Calculated properties

rhombohedral Ga1 O3 Sc1 in R-3 / r2SCAN / static dielectric constant κ 17